First-principles data

Ti3Co2Ga3 [P-62m] by PBEsol+DMFT at 600 K with a fixed double counting → relative DMFT spectral weight of the magnetic ions at the poorer gap edge (taken as 0 for no gap or a gap set by a wide band) 0.00 %, electronic heat capacity coefficient by DMFT 11.52 mJ/(mol K²)
MoGa [P4/nmm] by r2SCAN meta-GGA → convex hull distance ΔE_hull 104 meV atom⁻¹, atomization energy per atom 4.32 eV per atom, density of states at the Fermi level 0.50 per eV per atom, unenhanced Sommerfeld coefficient γ 2.34 mJ/(mol K²), volumetric mass density 9.03 g/cm3
Nb6C3N [R3] by r2SCAN meta-GGA → convex hull distance ΔE_hull 42 meV atom⁻¹, atomization energy per atom 7.37 eV per atom, density of states at the Fermi level 0.56 per eV per atom, unenhanced Sommerfeld coefficient γ 13.2 mJ/(mol K²), volumetric mass density 7.84 g/cm3
Mg2ScS3 [P-3m1] by r2SCAN meta-GGA → convex hull distance ΔE_hull 62 meV atom⁻¹, atomization energy per atom 4.48 eV per atom, density of states at the Fermi level 0.26 per eV per atom, unenhanced Sommerfeld coefficient γ 3.60 mJ/(mol K²), volumetric mass density 2.97 g/cm3
BaCuAgAs2 [I-4m2] by r2SCAN meta-GGA → convex hull distance ΔE_hull 69 meV atom⁻¹, atomization energy per atom 3.45 eV per atom, density of states at the Fermi level 0.32 per eV per atom, unenhanced Sommerfeld coefficient γ 3.75 mJ/(mol K²), volumetric mass density 6.93 g/cm3
Cu2CoCrO4 [P-3m1] by r2SCAN+U → C_V,m at 50 K 22.4 J/(mol K), C_V,m at 100 K 54.4 J/(mol K), C_V,m at 200 K 109.6 J/(mol K), C_V,m at 298 K 144.0 J/(mol K), C_V,m at 600 K 182.4 J/(mol K), C_V,m at 1000 K 192.8 J/(mol K)
NaCaPt2P2 [Pmc2_1] by r2SCAN meta-GGA → convex hull distance ΔE_hull 16 meV atom⁻¹, atomization energy per atom 4.54 eV per atom, density of states at the Fermi level 0.32 per eV per atom, unenhanced Sommerfeld coefficient γ 4.56 mJ/(mol K²), volumetric mass density 7.27 g/cm3, ΔE_f with SOC -0.974 eV per atom
MnFeCo2Ga4 [C2/m] by r2SCAN meta-GGA → convex hull distance ΔE_hull 92 meV atom⁻¹, atomization energy per atom 3.71 eV per atom, density of states at the Fermi level 0.30 per eV per atom, unenhanced Sommerfeld coefficient γ 5.60 mJ/(mol K²), volumetric mass density 8.24 g/cm3